Simulation summary

| Crystal | Symmetry | Method | Result |
|---|---|---|---|
| GdScCCl2 | P3m1 | r2SCAN+rVV10 | shortest Sc–C distance 2.41 angstrom; shortest Gd–C distance 2.49 angstrom; shortest Sc–Cl distance 2.61 angstrom; shortest Gd–Cl distance 2.77 angstrom |
| AgNi(SO4)F | P-1 | r2SCAN+U | shortest S–O distance 1.48 angstrom; shortest Ni–F distance 1.93 angstrom; shortest Ag–F distance 2.30 angstrom |
| Ba3Sb2F | Cmcm | r2SCAN+rVV10 | shortest Ba–F distance 2.59 angstrom; shortest Ba–Sb distance 3.51 angstrom |
| Hf5Ru6Sn | Immm | DFT-r2SCAN | shortest Hf–Ru distance 2.77 angstrom; shortest Ru–Sn distance 2.81 angstrom |
| C12H13Cl3O | P21 | r2SCAN+rVV10 | shortest C–H distance 1.08 angstrom; shortest C–O distance 1.22 angstrom; shortest C–C distance 1.38 angstrom; shortest C–Cl distance 1.81 angstrom |
| C14H19NO | P21 | r2SCAN+rVV10 | shortest C–H distance 1.08 angstrom; shortest C–O distance 1.22 angstrom; shortest C–N distance 1.34 angstrom; shortest C–C distance 1.39 angstrom |
| Pt2Zn2Ga | P-3m1 | DFT-r2SCAN | shortest Pt–Zn distance 2.52 angstrom; shortest Pt–Ga distance 2.56 angstrom |
| Ba2YCrO6 | Fm-3m | r2SCAN+U | shortest Cr–O distance 1.88 angstrom; shortest Y–O distance 2.23 angstrom; shortest Ba–O distance 2.91 angstrom |
| Ba7AuBi2O2 | I4/mmm | r2SCAN+rVV10 | shortest Ba–O distance 2.66 angstrom; shortest Ba–Bi distance 3.56 angstrom; shortest Ba–Au distance 3.76 angstrom |
| Fe4Pd15Pt | P4/mmm | DFT-r2SCAN | shortest Fe–Pd distance 2.67 angstrom; shortest Pd–Pd distance 2.71 angstrom; shortest Pd–Pt distance 2.74 angstrom |
| Ag5Au4Al | P-1 | DFT-r2SCAN | shortest Au–Al distance 2.72 angstrom; shortest Ag–Ag distance 2.81 angstrom; shortest Ag–Au distance 2.82 angstrom |
| RbAgHfSeS2 | P21/m | r2SCAN+rVV10 | shortest Hf–S distance 2.50 angstrom; shortest Ag–Se distance 2.58 angstrom; shortest Rb–S distance 3.31 angstrom |
| TiTa2Ir3 | Cmmm | DFT-r2SCAN | shortest Ti–Ir distance 2.67 angstrom; shortest Ta–Ir distance 2.70 angstrom |
| C4H4CuN4O6 | Pmna | r2SCAN+rVV10 | shortest C–H distance 1.08 angstrom; shortest O–N distance 1.23 angstrom; shortest C–N distance 1.33 angstrom; shortest Cu–N distance 1.95 angstrom |
| Y2CrPt9 | P4/mmm | DFT-r2SCAN | shortest Cr–Pt distance 2.74 angstrom; shortest Pt–Pt distance 2.74 angstrom; shortest Y–Pt distance 2.86 angstrom |
| FrOsF6 | R-3m | DFT-r2SCAN | shortest Os–F distance 1.89 angstrom; shortest Fr–F distance 3.19 angstrom |
| ε-Ag3Sn | - | DFT-r2SCAN | shortest Ag–Ag distance 2.94 angstrom; shortest Ag–Sn distance 2.97 angstrom |
| Li7PuO6 | R3 | DFT-r2SCAN | shortest Li–O distance 1.86 angstrom; shortest Pu–O distance 2.12 angstrom |
| V(SH)S | P21/m | r2SCAN+rVV10 | shortest H–S distance 1.37 angstrom; shortest V–S distance 2.29 angstrom |
| Zr2MnRu | Fm-3m | DFT-r2SCAN | shortest Zr–Mn distance 2.85 angstrom; shortest Zr–Ru distance 2.85 angstrom |
| Rb2Ca(CO3)2 | R-3m | DFT-r2SCAN | shortest C–O distance 1.29 angstrom; shortest Ca–O distance 2.33 angstrom; shortest Rb–O distance 2.91 angstrom |
| PuPd | Pnma | DFT-r2SCAN | shortest Pd–Pd distance 2.89 angstrom; shortest Pu–Pd distance 3.01 angstrom |
| PaS2Br2 | C2/m | r2SCAN+rVV10 | shortest S–S distance 2.07 angstrom; shortest Pa–S distance 2.77 angstrom; shortest Pa–Br distance 2.90 angstrom |
| Sc4AgGa2Al | R-3m | DFT-r2SCAN | shortest Sc–Ga distance 2.89 angstrom; shortest Sc–Ag distance 2.92 angstrom; shortest Sc–Al distance 2.92 angstrom |